DFT results

CoNi9Cu2 [P4/mmm] / r2SCAN / distance to the convex hull: 38 meV atom⁻¹ / atomisation energy per atom: 4.50 eV/atom / Fermi-level density of states: 0.87 per eV per atom / bare Sommerfeld coefficient: 24.7 mJ/(mol K²) / volumetric mass density: 9.28 g/cm^3
Ba<sub>2</sub>Mg<sub>6</sub>Si<sub>3</sub> (barium magnesium silicide) [P-62m] / r2SCAN / distance to the convex hull: 49 meV atom⁻¹ / atomisation energy per atom: 2.85 eV/atom / Fermi-level density of states: 0.39 per eV per atom / bare Sommerfeld coefficient: 10.2 mJ/(mol K²) / volumetric mass density: 2.93 g/cm^3
Cu<sub>2</sub>ZnO<sub>4</sub> (copper zinc oxide) [R3m] / r2SCAN / distance to the convex hull: 85 meV atom⁻¹ / atomisation energy per atom: 3.79 eV/atom / Fermi-level density of states: 0.43 per eV per atom / bare Sommerfeld coefficient: 7.07 mJ/(mol K²) / volumetric mass density: 6.00 g/cm^3
NiSnS (nickel tin sulfide) [Pca2<sub>1</sub>] / r2SCAN / distance to the convex hull: 6 meV atom⁻¹ / atomisation energy per atom: 4.04 eV/atom / Fermi-level density of states: 0.10 per eV per atom / bare Sommerfeld coefficient: 0.69 mJ/(mol K²) / volumetric mass density: 6.81 g/cm^3 / spin-orbit-corrected formation energy per atom: -0.413 eV/atom
Rh2IrAl3 [P4/mmm] / r2SCAN / distance to the convex hull: 1 meV atom⁻¹ / atomisation energy per atom: 5.92 eV/atom / Fermi-level density of states: 0.21 per eV per atom / bare Sommerfeld coefficient: 2.94 mJ/(mol K²) / volumetric mass density: 9.99 g/cm^3 / spin-orbit-corrected formation energy per atom: -1.114 eV/atom
Ba<sub>2</sub>Ag<sub>4</sub>SnGe<sub>3</sub> (barium silver tin germanide) [P-4m2] / r2SCAN / distance to the convex hull: 80 meV atom⁻¹ / atomisation energy per atom: 3.36 eV/atom / Fermi-level density of states: 0.44 per eV per atom / bare Sommerfeld coefficient: 10.3 mJ/(mol K²) / volumetric mass density: 7.21 g/cm^3 / spin-orbit-corrected formation energy per atom: -0.313 eV/atom
LuFe<sub>2</sub>Si<sub>2</sub> (lutetium iron silicide) [I4/mmm] / r2SCAN / distance to the convex hull: 0.0 meV atom⁻¹ / atomisation energy per atom: 5.16 eV/atom / Fermi-level density of states: 0.30 per eV per atom / bare Sommerfeld coefficient: 3.50 mJ/(mol K²) / volumetric mass density: 7.61 g/cm^3
La-Mg-Pd-Al compound LaMgPd<sub>2</sub>Al [P4/nmm] / r2SCAN / distance to the convex hull: 18 meV atom⁻¹ / atomisation energy per atom: 4.26 eV/atom / Fermi-level density of states: 0.59 per eV per atom / bare Sommerfeld coefficient: 6.95 mJ/(mol K²) / volumetric mass density: 6.45 g/cm^3
Cr<sub>3</sub>Te<sub>2</sub>S<sub>2</sub> [C2/m] / r2SCAN / distance to the convex hull: 14 meV atom⁻¹ / atomisation energy per atom: 3.71 eV/atom / Fermi-level density of states: 0.31 per eV per atom / bare Sommerfeld coefficient: 5.18 mJ/(mol K²) / volumetric mass density: 5.23 g/cm^3 / spin-orbit-corrected formation energy per atom: -0.722 eV/atom
LiNb2Se4 [P-3m1] / r²SCAN+rVV10 / distance to the convex hull: 19 meV atom⁻¹ / atomisation energy per atom: 4.86 eV/atom / Fermi-level density of states: 0.49 per eV per atom / bare Sommerfeld coefficient: 7.98 mJ/(mol K²) / volumetric mass density: 6.13 g/cm^3
Ta-Ni-Zn compound TaNi<sub>5</sub>Zn<sub>4</sub> [P4/mmm] / r2SCAN / distance to the convex hull: 34 meV atom⁻¹ / atomisation energy per atom: 3.95 eV/atom / Fermi-level density of states: 0.42 per eV per atom / bare Sommerfeld coefficient: 10.0 mJ/(mol K²) / volumetric mass density: 10.13 g/cm^3 / spin-orbit-corrected formation energy per atom: -0.239 eV/atom
Hf-Zr compound Hf<sub>3</sub>Zr<sub>2</sub> [Cmcm] / r2SCAN / distance to the convex hull: 26 meV atom⁻¹ / atomisation energy per atom: 6.09 eV/atom / Fermi-level density of states: 0.68 per eV per atom / bare Sommerfeld coefficient: 8.00 mJ/(mol K²) / volumetric mass density: 10.45 g/cm^3 / spin-orbit-corrected formation energy per atom: 0.006 eV/atom
Ba<sub>2</sub>SnGe (barium tin germanide) [P2<sub>1</sub>/m] / r2SCAN / distance to the convex hull: 14 meV atom⁻¹ / atomisation energy per atom: 3.57 eV/atom / Fermi-level density of states: 0.25 per eV per atom / bare Sommerfeld coefficient: 2.32 mJ/(mol K²) / volumetric mass density: 5.29 g/cm^3 / spin-orbit-corrected formation energy per atom: -0.770 eV/atom
AgIn<sub>3</sub>As<sub>2</sub>Te<sub>2</sub> [P-4m2] / r²SCAN+rVV10 / distance to the convex hull: 10 meV atom⁻¹ / atomisation energy per atom: 3.11 eV/atom / Fermi-level density of states: 0.002 per eV per atom / bare Sommerfeld coefficient: 0.032 mJ/(mol K²) / volumetric mass density: 5.80 g/cm^3 / spin-orbit-corrected formation energy per atom: -0.331 eV/atom
CeCr2Al20 [Fd-3m] / r2SCAN / distance to the convex hull: 0.0 meV atom⁻¹ / atomisation energy per atom: 3.76 eV/atom / Fermi-level density of states: 0.46 per eV per atom / bare Sommerfeld coefficient: 25.1 mJ/(mol K²) / volumetric mass density: 3.50 g/cm^3
Y<sub>2</sub>Hf<sub>4</sub>Al<sub>3</sub>N<sub>3</sub> (yttrium hafnium aluminum nitride) [C2/c] / r2SCAN / distance to the convex hull: 24 meV atom⁻¹ / atomisation energy per atom: 6.12 eV/atom / Fermi-level density of states: 0.38 per eV per atom / bare Sommerfeld coefficient: 10.6 mJ/(mol K²) / volumetric mass density: 8.40 g/cm^3 / spin-orbit-corrected formation energy per atom: -1.219 eV/atom
Ag-Zn-Al compound Ag<sub>3</sub>ZnAl<sub>2</sub> [Imma] / r2SCAN / distance to the convex hull: 51 meV atom⁻¹ / atomisation energy per atom: 2.87 eV/atom / Fermi-level density of states: 0.28 per eV per atom / bare Sommerfeld coefficient: 3.90 mJ/(mol K²) / volumetric mass density: 7.65 g/cm^3
TbRuSi (terbium ruthenium silicide) [Pnma] / r2SCAN / distance to the convex hull: 17 meV atom⁻¹ / Fermi-level density of states: 0.74 per eV per atom / bare Sommerfeld coefficient: 5.22 mJ/(mol K²) / volumetric mass density: 8.92 g/cm^3
Y<sub>2</sub>Fe<sub>2</sub>Rh<sub>2</sub>IrB<sub>4</sub> [Fmmm] / r2SCAN / distance to the convex hull: 65 meV atom⁻¹ / atomisation energy per atom: 6.08 eV/atom / Fermi-level density of states: 0.38 per eV per atom / bare Sommerfeld coefficient: 9.8 mJ/(mol K²) / volumetric mass density: 8.74 g/cm^3 / spin-orbit-corrected formation energy per atom: -0.595 eV/atom
BaPtZn2 [R-3m] / r2SCAN / distance to the convex hull: 13 meV atom⁻¹ / atomisation energy per atom: 3.25 eV/atom / Fermi-level density of states: 0.46 per eV per atom / bare Sommerfeld coefficient: 4.32 mJ/(mol K²) / volumetric mass density: 8.07 g/cm^3 / spin-orbit-corrected formation energy per atom: -0.574 eV/atom
LaInAl [P-6m2] / r2SCAN / distance to the convex hull: 18 meV atom⁻¹ / atomisation energy per atom: 3.90 eV/atom / Fermi-level density of states: 0.50 per eV per atom / bare Sommerfeld coefficient: 3.54 mJ/(mol K²) / volumetric mass density: 5.64 g/cm^3
NbFe<sub>4</sub>Si<sub>2</sub> (niobium iron silicide) [P4<sub>2</sub>/mnm] / r2SCAN / distance to the convex hull: 120 meV atom⁻¹ / atomisation energy per atom: 5.16 eV/atom / Fermi-level density of states: 0.72 per eV per atom / bare Sommerfeld coefficient: 11.90 mJ/(mol K²) / volumetric mass density: 6.95 g/cm^3
Ag<sub>2</sub>TeS<sub>3</sub> [C2/c] / r2SCAN / distance to the convex hull: 60 meV atom⁻¹ / atomisation energy per atom: 2.84 eV/atom / Fermi-level density of states: 0.03 per eV per atom / bare Sommerfeld coefficient: 0.48 mJ/(mol K²) / volumetric mass density: 5.92 g/cm^3 / spin-orbit-corrected formation energy per atom: -0.023 eV/atom
CrPa8S17 [C2/m] / r2SCAN / distance to the convex hull: 0.0 meV atom⁻¹ / atomisation energy per atom: 5.89 eV/atom / Fermi-level density of states: 0.47 per eV per atom / bare Sommerfeld coefficient: 28.6 mJ/(mol K²) / volumetric mass density: 7.01 g/cm^3 / spin-orbit-corrected formation energy per atom: -1.866 eV/atom
Mo-Rh-Zn compound MoRh<sub>4</sub>Zn<sub>3</sub> [P4/mmm] / r2SCAN / distance to the convex hull: 16 meV atom⁻¹ / atomisation energy per atom: 4.37 eV/atom / Fermi-level density of states: 0.35 per eV per atom / bare Sommerfeld coefficient: 6.64 mJ/(mol K²) / volumetric mass density: 10.67 g/cm^3
Mg-Pd-Au compound Mg<sub>2</sub>PdAu<sub>4</sub> [I4/mmm] / r2SCAN / distance to the convex hull: 51 meV atom⁻¹ / atomisation energy per atom: 3.49 eV/atom / Fermi-level density of states: 0.27 per eV per atom / bare Sommerfeld coefficient: 4.34 mJ/(mol K²) / volumetric mass density: 12.27 g/cm^3 / spin-orbit-corrected formation energy per atom: -0.472 eV/atom
Mn<sub>2</sub>Fe<sub>5</sub>AlB<sub>2</sub> (manganese iron aluminum boride) [P4/mbm] / r2SCAN / distance to the convex hull: 152 meV atom⁻¹ / atomisation energy per atom: 4.69 eV/atom / Fermi-level density of states: 0.18 per eV per atom / bare Sommerfeld coefficient: 4.2 mJ/(mol K²) / volumetric mass density: 6.98 g/cm^3
Ba<sub>3</sub>Rh<sub>8</sub>B<sub>6</sub> (barium rhodium boride) [Fmmm] / r2SCAN / distance to the convex hull: 0.0 meV atom⁻¹ / atomisation energy per atom: 5.63 eV/atom / Fermi-level density of states: 0.27 per eV per atom / bare Sommerfeld coefficient: 10.9 mJ/(mol K²) / volumetric mass density: 8.65 g/cm^3
EuCdPb [P63mc] / r2SCAN / distance to the convex hull: 0.0 meV atom⁻¹ / atomisation energy per atom: 2.59 eV/atom / Fermi-level density of states: 0.13 per eV per atom / bare Sommerfeld coefficient: 0.96 mJ/(mol K²) / volumetric mass density: 8.99 g/cm^3 / spin-orbit-corrected formation energy per atom: -0.579 eV/atom
Ti-Co-Ga compound TiCo<sub>5</sub>Ga<sub>4</sub> [P4/mmm] / r2SCAN / distance to the convex hull: 61 meV atom⁻¹ / atomisation energy per atom: 4.22 eV/atom / Fermi-level density of states: 0.28 per eV per atom / bare Sommerfeld coefficient: 6.7 mJ/(mol K²) / volumetric mass density: 8.60 g/cm^3
Ni-Rh-Ir compound NiRhIr<sub>2</sub> [I-4m2] / r2SCAN / distance to the convex hull: 17 meV atom⁻¹ / atomisation energy per atom: 6.09 eV/atom / Fermi-level density of states: 1.09 per eV per atom / bare Sommerfeld coefficient: 10.28 mJ/(mol K²) / volumetric mass density: 17.09 g/cm^3 / spin-orbit-corrected formation energy per atom: -0.017 eV/atom
Hg<sub>2</sub>In<sub>2</sub>ClF [Pmc2<sub>1</sub>] / r²SCAN+rVV10 / distance to the convex hull: 51 meV atom⁻¹ / atomisation energy per atom: 2.42 eV/atom / Fermi-level density of states: 0.08 per eV per atom / bare Sommerfeld coefficient: 1.08 mJ/(mol K²) / volumetric mass density: 7.98 g/cm^3 / spin-orbit-corrected formation energy per atom: -0.913 eV/atom